First-principles data

At the PBEsol level, NiPtGe (space group P4/nmm) shows a resistivity at 300 K of a square wire 8 nm wide of 49.7 μΩ cm.